Crystal & Symmetry & Theory & Remark & Result \\
\hline
YMoN3 & P21/m & GGA-PBEsol & - & unit-cell volume 151.0 Å³; number of formula units Z 2 \\
FeCoB$_{2}$ & Imm2, No. 44 & GGA-PBEsol & - & unit-cell volume (8 atoms) 66.04 Å³; volume per atom 8.256 Å³ \\
In$_{2}$Sn$_{7}$ & P$\bar{3}$1m, No. 162 & r2SCAN meta-GGA & - & unit-cell volume (9 atoms) 244.7 Å³; volume per atom 27.19 Å³ \\
CdHg3S2Te2 & Amm2 & DFT-LDA & - & unit-cell volume 464.4 Å³; number of formula units Z 2; volume per atom 29.02 Å³ \\
Sc$_{2}$LiAgHf$_{2}$Se$_{8}$ & Imm2, No. 44 & GGA-PBEsol & - & unit-cell volume 671.0 Å³; number of formula units Z 2; volume per atom 23.96 Å³ \\
Ba$_{2}$RuOsO$_{6}$ & R$\bar{3}$m, No. 166 & r2SCAN meta-GGA & - & unit-cell volume (hexagonal axes) 820.8 Å³; number of formula units Z 6; volume per atom 13.68 Å³ \\
GaPb$_{3}$ & P6$_{3}$/mmc, No. 194 & MACE-MPA-0 (machine-learned potential) & - & unit-cell volume 232.2 Å³; number of atoms in the cell 8 \\
YMn2GeSi & I4mm & HSE06 hybrid DFT & doubtful & unit-cell volume 184.4 Å³; number of atoms in the cell 10; volume per atom 18.44 Å³ \\
W2O3Se3 & Cmm2 & GGA-PBEsol & - & unit-cell volume (16 atoms) 421.2 Å³ \\
PdZrCl6 & C2/c & r²SCAN+rVV10 & - & unit-cell volume 852.2 Å³; number of formula units Z 4 \\
K2USn2S6 & C2/m & r²SCAN+rVV10 & - & unit-cell volume (22 atoms) 620.4 Å³; volume per atom 28.20 Å³ \\
Cr$_{2}$PCl & R3m, No. 160 & rev-vdW-DF2 & - & unit-cell volume (hexagonal axes, Z = 3) 230.0 Å³ \\
Bi$_{3}$SbS$_{2}$Se$_{4}$ & Pm, No. 6 & rVV10 & - & unit-cell volume 284.6 Å³; number of atoms in the cell 10; volume per atom 28.46 Å³ \\
CsRbS2 & Imm2 & GGA-PBEsol & - & unit-cell volume 309.9 Å³; number of formula units Z 2; volume per atom 38.74 Å³ \\
Cs$_{2}$AgCoI$_{4}$Cl$_{2}$ & C2/m, No. 12 & SevenNet-l3i5+D3(BJ) (machine-learned potential) & - & unit-cell volume (20 atoms) 689.5 Å³; volume per atom 34.48 Å³ \\
V$_{2}$NbCu$_{3}$ & P4/mmm, No. 123 & rev-vdW-DF2 & - & unit-cell volume (Z = 1) 79.42 Å³ \\
LiAgBaF$_{6}$ & P312, No. 149 & r2SCAN meta-GGA & - & unit-cell volume 141.5 Å³; number of formula units Z 1; volume per atom 15.72 Å³ \\
CeZnCd & P$\bar{6}$2m, No. 189 & GGA-PBEsol & - & unit-cell volume 196.2 Å³; number of formula units Z 3; volume per atom 21.80 Å³ \\
ZrNbCN & Pmma, No. 51 & HSE03+SOC & - & unit-cell volume (Z = 2) 91.84 Å³; volume per atom 11.48 Å³ \\
Zn$_{2}$TiON$_{2}$ & Cmc2$_{1}$, No. 36 & r2SCAN meta-GGA & - & unit-cell volume 290.6 Å³; number of formula units Z 4; volume per atom 12.11 Å³ \\
Cu$_{2}$ZnTi$_{2}$Ta$_{2}$O$_{12}$ & Pnnn, No. 48 & r²SCAN+U & - & unit-cell volume (38 atoms) 414.6 Å³ \\
K$_{2}$NiO$_{3}$ & C2/c, No. 15 & r2SCAN meta-GGA & - & unit-cell volume 356.4 Å³; number of formula units Z 4 \\
Cd$_{2}$HgS$_{3}$ & P3m1, No. 156 & vdW-DF3-opt1 & - & unit-cell volume (6 atoms) 151.5 Å³; volume per atom 25.24 Å³ \\
BaHo$_{2}$ZnO$_{5}$ & Pnma, No. 62 & r²SCAN+rVV10 & - & unit-cell volume (Z = 4) 484.2 Å³; volume per atom 13.45 Å³ \\